orthorhombic Ba2CaPd3O6 (space group Fmmm), point defect v_{Ca}⁰, Ca-rich by r²SCAN -> defect formation energy without geometry optimisation 7.71 eV, ΔM_tot 2 μ_B
DyOs2Si2 (space group I4/mmm), neutral Dy vacancy, Dy-rich by r²SCAN -> defect formation energy without geometry optimisation 5.27 eV, net magnetic moment change without the 4f contribution 0.0 μ_B
Dy2Pd2Pb (space group P4/mbm), neutral Dy vacancy, Dy-rich by r²SCAN -> defect formation energy without geometry optimisation 3.37 eV, net magnetic moment change without the 4f contribution 0.0 μ_B
cubic Sc3In, point defect v_{Sc}⁰, Sc-rich by r²SCAN -> defect formation energy without geometry optimisation 1.79 eV, ΔM_tot -3 μ_B
orthorhombic BaNb2O6 (space group Pbam), point defect v_{Nb}⁰, Nb-rich by r²SCAN -> defect formation energy without geometry optimisation 18.93 eV, ΔM_tot 1 μ_B
orthorhombic Ag2PdO2 (space group Immm), point defect v_{Pd}⁰, Pd-rich by r²SCAN -> defect formation energy without geometry optimisation 2.59 eV, ΔM_tot 0.0 μ_B
trigonal Ba21Al40 (space group P31m), point defect v_{Ba}⁰, site 3c at 0.33 0 0.32, Ba-rich by r²SCAN -> defect formation energy without geometry optimisation 2.08 eV
Ag2In2GeS6 (space group Cc), neutral S vacancy, site 4a at 0.2 0.01 0.8, S-rich by r²SCAN -> defect formation energy without geometry optimisation 2.61 eV, ΔM_tot 0.0 μ_B
triclinic Sr2Cu(HSeO3)2(SeO3)2 (space group P-1), point defect v_{H}⁰, H-rich by r²SCAN -> defect formation energy without geometry optimisation 2.95 eV, ΔM_tot 1 μ_B
orthorhombic Ti3Ru4Ge (space group Pmmm), point defect v_{Ge}⁰, Ge-rich by r²SCAN -> defect formation energy without geometry optimisation 3.37 eV, ΔM_tot 0.0 μ_B
monoclinic 6H-perovskite Ba3CaIr2O9, point defect v_{Ir}⁰, Ir-rich by r²SCAN -> defect formation energy without geometry optimisation 8.21 eV, ΔM_tot 0.7 μ_B
monoclinic Mg3TeSe2 (space group Cc), point defect v_{Se}⁰, site 4a at 0.39 0.42 0.13, Se-rich by r2SCAN+rVV10 -> defect formation energy without geometry optimisation 4.87 eV, ΔM_tot 0.0 μ_B
AlB2-type ZrB2, point defect v_{Zr}⁰, Zr-rich by r²SCAN -> defect formation energy without geometry optimisation 5.61 eV, ΔM_tot 0.0 μ_B
6H-Ba3InRu2O9, point defect v_{In}⁰, In-rich by r²SCAN -> defect formation energy without geometry optimisation 5.77 eV, ΔM_tot 1 μ_B
CaPtSi (space group P21/c), neutral Si vacancy, Si-rich by r²SCAN -> defect formation energy without geometry optimisation 2.96 eV, ΔM_tot 0.0 μ_B
cubic In3(PO4)2 (space group I-43d), point defect v_{O}⁰, site 48e at 0.04 0.38 0.13, O-rich by r²SCAN -> defect formation energy without geometry optimisation 4.96 eV, ΔM_tot 0.0 μ_B
CaCuSeF (space group P4/nmm), neutral Ca vacancy, Ca-rich by r²SCAN -> defect formation energy without geometry optimisation 5.88 eV, ΔM_tot 0.0 μ_B
hexagonal Mg3ReH7 (space group P6_3/mmc), point defect v_{H}⁰, site 2c at 1/3 2/3 0.25, H-rich by r²SCAN (remark: Another defect let the crystal relax to a form that is 2 meV per atom lower, so the crystal is unstable at 0 K, and these numbers are for the undistorted form) -> defect formation energy without geometry optimisation 1.27 eV, ΔM_tot 1 μ_B
tetragonal MoFe4Al3 (space group P4/mmm), point defect v_{Al}⁰, site 1d at 0.5 0.5 0.5, Al-rich by r²SCAN (remark: ends as Fe on Al's site beside a vacancy of Fe) -> defect formation energy without geometry optimisation 2.37 eV, ΔM_tot 0.2 μ_B